## Sr2AgAu3Zn4 (P-4m2)
DFT (r2SCAN) results
bulk modulus K: 71 GPa

## Sc2PdIn8 (P4/mmm), (112) surface
DFT (r2SCAN) results
surface energy per unit area: 0.70 J/m2

## In₅Te (Cmmm, orthorhombic)
DFT (r2SCAN) results
avg. Bader vol. (In): 27.1 Å3
avg. Bader vol. (Te): 35.3 Å3

## Ca₂YPaO₆ (R3, rhombohedral)
DFT (r2SCAN) results
average QTAIM charge of Ca: 1.58 e
average QTAIM charge of Y: 2.23 e
average QTAIM charge of Pa: 2.91 e
average QTAIM charge of O: -1.38 e